- La2Zr2O5Se2 (space group I4/mmm), at 600 K: DFT (r2SCAN) median velocity of phonons carrying heat along the worst-conducting direction 1.9 km s⁻¹, median lifetime of phonons carrying heat along the worst-conducting direction 15 ps
- hexagonal Ba1 O3 Pd1 (space group #185), absolute temperature 600 K: DFT (r2SCAN) median group velocity v_g of the heat carriers in the direction of maximum thermal conductivity 5.3 km s⁻¹, median lifetime of the phonons responsible for heat conduction along the easiest heat-flow direction 1.9 ps
- tetragonal Cs2 O9 V4 (space group #84), absolute temperature 300 K: r2SCAN+U median velocity of phonons carrying heat along the worst-conducting direction 1.3 km s⁻¹, median lifetime of phonons carrying heat along the worst-conducting direction 6.6 ps
- tetragonal Ag1 In5 S4 Se4 (space group #111), absolute temperature 300 K: r2SCAN+rVV10 median velocity of phonons carrying heat along the worst-conducting direction 1.4 km s⁻¹, median lifetime of phonons carrying heat along the worst-conducting direction 44 ps
- BaAlGeF (space group P4/nmm), at 600 K: DFT (r2SCAN) median group velocity v_g of the heat carriers in the direction of maximum thermal conductivity 1.5 km s⁻¹, median lifetime of the phonons responsible for heat conduction along the easiest heat-flow direction 4.2 ps
- 4H-SnSe2 (space group P63mc), at 300 K: r2SCAN+rVV10 median velocity of phonons carrying heat along the worst-conducting direction 1.2 km s⁻¹, median lifetime of phonons carrying heat along the worst-conducting direction 73 ps
- trigonal Ca2 Mn1 Ni1 O6 (space group #149), absolute temperature 600 K: r2SCAN+U median velocity of phonons carrying heat along the worst-conducting direction 2.6 km s⁻¹, median lifetime of phonons carrying heat along the worst-conducting direction 3.8 ps
- monoclinic Ca3 N7 P3 (space group #13), absolute temperature 300 K: DFT (r2SCAN) median velocity of phonons carrying heat along the worst-conducting direction 1.9 km s⁻¹, median lifetime of phonons carrying heat along the worst-conducting direction 1.4 ps
- MgFeSiO4 olivine, absolute temperature 300 K: r2SCAN+U median velocity of phonons carrying heat along the worst-conducting direction 2.6 km s⁻¹, median lifetime of phonons carrying heat along the worst-conducting direction 7.2 ps
- orthorhombic P1 Pd1 S1 (space group #60), absolute temperature 300 K: r2SCAN+rVV10 median group velocity v_g of the heat carriers in the direction of maximum thermal conductivity 2.9 km s⁻¹, median lifetime of the phonons responsible for heat conduction along the easiest heat-flow direction 45 ps
- tetragonal LaOCl (space group #129), absolute temperature 600 K: DFT (r2SCAN) median group velocity v_g of the heat carriers in the direction of maximum thermal conductivity 2.1 km s⁻¹, median lifetime of the phonons responsible for heat conduction along the easiest heat-flow direction 2.4 ps
- monoclinic Ir1 S8 Sn3 (space group #12), absolute temperature 300 K: r2SCAN+rVV10 median velocity of phonons carrying heat along the worst-conducting direction 1.1 km s⁻¹, median lifetime of phonons carrying heat along the worst-conducting direction 83 ps
- monoclinic Mg2 O8 Rh3 (space group #12), absolute temperature 600 K: DFT (r2SCAN) median velocity of phonons carrying heat along the worst-conducting direction 2.3 km s⁻¹, median lifetime of phonons carrying heat along the worst-conducting direction 7.3 ps
- monoclinic Na2 O10 Te2 U1 (space group #12), absolute temperature 300 K: DFT (r2SCAN) median velocity of phonons carrying heat along the worst-conducting direction 1.5 km s⁻¹, median lifetime of phonons carrying heat along the worst-conducting direction 6.1 ps
- orthorhombic Bi1 Ca2 Mn1 O6 (space group #36), absolute temperature 300 K: r2SCAN+U median velocity of phonons carrying heat along the worst-conducting direction 1.7 km s⁻¹, median lifetime of phonons carrying heat along the worst-conducting direction 5.5 ps
- trigonal Ca1 O6 Pd1 Se1 (space group #149), absolute temperature 300 K: DFT (r2SCAN) median velocity of phonons carrying heat along the worst-conducting direction 1.9 km s⁻¹, median lifetime of phonons carrying heat along the worst-conducting direction 15 ps
- orthorhombic Au1 La1 O1 S1 (space group #67), absolute temperature 600 K: DFT (r2SCAN) median group velocity v_g of the heat carriers in the direction of maximum thermal conductivity 1.5 km s⁻¹, median lifetime of the phonons responsible for heat conduction along the easiest heat-flow direction 3.4 ps
- triclinic As2 Cu3 O8 (space group #2), absolute temperature 300 K: DFT (r2SCAN) median group velocity v_g of the heat carriers in the direction of maximum thermal conductivity 2.5 km s⁻¹, median lifetime of the phonons responsible for heat conduction along the easiest heat-flow direction 10 ps
- monoclinic S3 Ta1 (space group #11), absolute temperature 300 K: r2SCAN+rVV10 median group velocity v_g of the heat carriers in the direction of maximum thermal conductivity 2.5 km s⁻¹, median lifetime of the phonons responsible for heat conduction along the easiest heat-flow direction 29 ps
- hexagonal N2 W1 Zn1 (space group #186), absolute temperature 600 K: DFT (r2SCAN) median group velocity v_g of the heat carriers in the direction of maximum thermal conductivity 2.6 km s⁻¹, median lifetime of the phonons responsible for heat conduction along the easiest heat-flow direction 4.6 ps
- monoclinic Cr1 F2 (space group #14), absolute temperature 300 K: r2SCAN+U median velocity of phonons carrying heat along the worst-conducting direction 1.4 km s⁻¹, median lifetime of phonons carrying heat along the worst-conducting direction 3.5 ps
- orthorhombic Cl1 O2 Sb1 Sr1 (space group #63), absolute temperature 300 K: DFT (r2SCAN) median group velocity v_g of the heat carriers in the direction of maximum thermal conductivity 2.4 km s⁻¹, median lifetime of the phonons responsible for heat conduction along the easiest heat-flow direction 7.5 ps
- α-Gd2NCl3, absolute temperature 300 K: DFT (r2SCAN) median velocity of phonons carrying heat along the worst-conducting direction 1.9 km s⁻¹, median lifetime of phonons carrying heat along the worst-conducting direction 8.4 ps
- tetragonal Bi2 I1 La1 O4 (space group #123), absolute temperature 300 K: DFT (r2SCAN) median velocity of phonons carrying heat along the worst-conducting direction 1.7 km s⁻¹, median lifetime of phonons carrying heat along the worst-conducting direction 32 ps